hexagonal WC (P-6m2) | CHGNet 0.3.0 (machine-learned potential) | lowest zone-centre optic mode frequency (negative when imaginary): 373.1 cm⁻¹
Ca2TiO4 (P42/ncm) | DD-r2SCANH | difference between the lowest direct and fundamental band gaps (E_dir − Eg) in DD-r2SCANH: 0.03 eV
Mn3Se2S (Cmcm) | r2SCAN | maximum local magnetic moment: 4.30 Bohr magnetons | saturation magnetisation μ_0M_s: 0.00 T | energy gain of the FM state over the most stable alternative spin configuration: -191 meV per magnetic atom
LiCuS (F-43m) | r2SCAN | ΔHf: -0.8 eV atom⁻¹